- tetragonal intermetallic Sc$_{4}$HfCo$_{5}$ (P4/mmm): r²SCAN magnitude of the Sc spin magnetic moment with spin-orbit coupling 0.37 μB, magnitude of the Hf spin magnetic moment with spin-orbit coupling 0.26 μB, magnitude of the Co spin magnetic moment with spin-orbit coupling 1.15 μB, spin contribution to the total magnetic moment with SOC 1.72 μB per formula unit
- SiB3 (Imma), at 600 K: r²SCAN a-axis phonon thermal conductivity κ$_{ph}$ 18 W m⁻¹ K⁻¹, lattice thermal conductivity along the b axis 16 W m⁻¹ K⁻¹, c-axis phonon thermal conductivity k$_{ph}$ 22 W m⁻¹ K⁻¹
- Na2U(PO4)2 (P-3): r²SCAN+U mean Na Bader volume 9.4 Å³, mean U Bader volume 17.2 Å³, mean P Bader volume 2.8 Å³, mean O Bader volume 17.3 Å³
- trigonal LiBaPO$_{4}$ (P31c), conduction electrons: HSE06 + spin-orbit coupling thermopower at 900 K for a doping level of 1e+18 cm⁻³ -562 uV/K, thermopower at 900 K for a doping level of 1e+19 cm⁻³ -365 uV/K, thermopower at 900 K for a doping level of 1e+20 cm⁻³ -179 uV/K
- orthorhombic strontium iron iridium oxide Sr$_{4}$FeIrO$_{8}$ (Cmmm): HSE computed minimum vertical gap between the valence and conduction bands 1.04 eV
- tetragonal vanadium rhodium antimonide VRh$_{6}$Sb (P4/mmm): r²SCAN shear elastic modulus 126 GPa, Young modulus 323 GPa, transverse contraction ratio 0.28, ρ 11.5 g/cm^3, bulk modulus B 246 GPa, universal anisotropy 0.24
- rhombohedral Ba$_{2}$PI (R-3m): AM05 average volume per atom 40 Å³ per atom
- tetragonal Ba$_{2}$GeSb$_{4}$S$_{10}$ (P4$_{2}$/mbc), (101) face, top layer S, then half a plane of Ba, half a plane of S, half a plane of Ba, SbS, Sb and SbS: r²SCAN+rVV10 outward displacement of the outermost S atoms relative to the slab centre -0.36 Å